* MoHg<sub>2</sub>P<sub>2</sub>S<sub>2</sub> in P3m1: r2SCAN+rVV10 shear modulus of elasticity 20 GPa, E 52 GPa
* VSb<sub>2</sub>O<sub>6</sub>(OH) in P-1: r2SCAN+U shear modulus of elasticity 54 GPa, E 144 GPa
* Li3OsAl2 in P4/nmm: r2SCAN shear modulus of elasticity 32 GPa, E 77 GPa
* B2 MgTl in Pm-3m: r2SCAN shear modulus of elasticity 5 GPa, E 14 GPa
* Ca2Cr2Ge2C in I4/mmm: r2SCAN+rVV10 shear modulus of elasticity 61 GPa, E 146 GPa
* HfZrGa<sub>3</sub>Bi in Cmcm: r2SCAN shear modulus of elasticity 61 GPa, E 152 GPa
* Zr<sub>2</sub>RuCd in P4/mmm: r2SCAN shear modulus of elasticity 45 GPa, E 122 GPa
* CoNi2ZnAl2 in P4/mmm: r2SCAN shear modulus of elasticity 70 GPa, E 185 GPa